Computed values

Compound  Symmetry  Method  Bulk modulus B$_{0}$ [GPa]
Ta-Rh-Co-Al compound TaRhCoAl  P4mm  DFT-PBEsol  226